Simulation summary

Formula; Symmetry; Functional; Result
loellingite FeAs₂; -; MACE-MPA-0+D3(BJ) (machine-learned potential); "unit cell volume 86.19 Å³; number of formula units Z 2"
CaMgMn₂Bi₄; Pmm2, No. 25; LDA; "unit cell volume 198.2 Å³; number of atoms in the cell 8"
HfGeO₄; P4̄2₁m, No. 113; r2SCAN; unit cell volume (12 atoms) 130.2 Å³
HgP₂; I4₁22, No. 98; PET-MAD-S 1.6 (machine-learned potential); "unit cell volume (12 atoms) 275.7 Å³; volume per atom 22.98 Å³"